Simulation summary

Within r2SCAN+U+rVV10 shifted to the HSE06 gap, KCo2RhCl8 (R-3) is found to have an onset of direct absorption at 1 per μm of 2.99 eV, a calculated onset above band gap of 0.02 eV, an onset of direct absorption at 10 per μm of 3.22 eV, a direct absorption at 589 nm of 0.00 per μm and an efficiency of an ideal solar cell 0.5 μm thick by direct absorption of 4.6 %.
In2GaAsBi2 (Imm2) was studied in DFT-PBEsol, where its formation energy equals 0.00 eV/atom.
Within DFT-r2SCAN, a (112)-oriented surface of PdAu6Cd (I4/mmm) is found to have a work function of 4.90 eV.
Within HSE06 + SOC, electrons as charge carriers in Ba4Zr3TiO12 (I4mm) is found to have a highest power factor over relaxation time (300 K) of 15 ×10¹⁰ W/(m K² s), a highest power factor over relaxation time (600 K) of 44 ×10¹⁰ W/(m K² s) and a highest power factor over relaxation time (900 K) of 69 ×10¹⁰ W/(m K² s).
Mg2SeTe (I-42d) (+1.2% biaxial strain in the (001) plane) was studied in DFT-PBEsol, where its lowest optical phonon at the zone centre (negative if imaginary) equals 60.59 cm⁻¹, its mean electronic relative permittivity equals 5.280, its long-wavelength refractive index (mean over directions) equals 2.298 and its birefringence (extraordinary less ordinary index) equals -0.002.
Mg2HgS3 (Fdd2) was studied in DFT-r2SCAN, where its shear modulus equals 19 GPa and its Young's modulus equals 51 GPa.
Within DFT-r2SCAN, Hg2ZnTe3 (P-3m1) is found to have a formation energy of -0.10 eV/atom.
Within DFT-r2SCAN, CuMg2V2O8 (P21/c) is found to have a calculated band gap of 1.26 eV.
Mn7SbO8(AsO4) (Imma) was studied in r2SCAN+U, where its bulk modulus equals 135 GPa.
Within r2SCAN with HSE06 band edges, a C substitutional on O in AgNb3O8 (Ibam) (8j site at (0.01, 0.17, 0)) (remark: further charges may be stable) is found to have an emission width at 300 K (hole capture at charge -2) of 0.45 eV.
Within r2SCAN+rVV10, Mo5Si3(101) on a Sr3SiO5(110) substrate is found to have a shortest distance across of 1.96 Å and an interface dipole of 2.69 eV.
MgV4S8 (F-43m) was studied in DFT-r2SCAN, where its field gradient Vzz (Mg) equals 0.00 ×10²¹ V/m², its field gradient Vzz (V) equals -0.77 ×10²¹ V/m², its field gradient's asymmetry (V) equals 0.00, its quadrupole coupling size (V) equals 0.973 MHz and its highest NQR line (V) equals 0.209 MHz.
Within DFT-r2SCAN, In8Ga3Sn4 (P-4m2) is found to have a volume of 25.5 Å³/atom.
barium cuprate (C2/m) was studied in r2SCAN+U, where its mean spins with what they induce (Cu) equals 1 μB.
Sr2PdPtIn4 (Amm2) was studied in DFT-r2SCAN, where its electrons per atom (filled shells, Pd 4d) equals 9.4, its band centre from the Fermi level (filled shells, Pd 4d) equals -3.20 eV, its electrons per atom (filled shells, Pt 5d) equals 9.2, its band centre from the Fermi level (filled shells, Pt 5d) equals -3.23 eV, its electrons per atom (filled shells, In 5s) equals 1.3 and its band centre from the Fermi level (filled shells, In 5s) equals -5.63 eV.
MnVS4 (P2/m) was studied in r2SCAN+rVV10, where its exfoliation energy equals 22.2 meV/Å², its exfoliation energy equals 71 meV/atom, its exfoliation energy from a better stacking equals 22.9 meV/Å², its layer states at Fermi level equals 0.20 per eV per atom and its layer band overlap equals 0.69 eV.